{"formula": "rhombohedral Mg15BeB144N16", "sg": "R3m", "xc": "r²SCAN", "magnetic moment per formula unit [μB]": 0.00}